{"compound": "Mg2C", "space_group": "Fm-3m", "system": "Al on C's site, in the growth that favours it most", "method": "r2SCAN with HSE06 band edges", "formation energy with Fermi level at valence band top (charge +3) [eV]": 3.25, "formation energy with Fermi level at valence band top (charge +2) [eV]": 3.07, "formation energy with Fermi level at valence band top (charge +1) [eV]": 3.54, "formation energy with Fermi level at valence band top (charge 0) [eV]": 4.37, "formation energy with Fermi level at valence band top (charge -1) [eV]": 5.53}